First-principles data

Within LDA, tetragonal Sc₂BC₂ (I4/mmm) is found to have an electronic DOS in a window of about ±0.2 eV centered on the Fermi energy of 0.383 states/eV per atom.

Within r²SCAN+rVV10, Li5NbO5 (C2/m) is found to have a formation enthalpy of -2.48 eV/atom.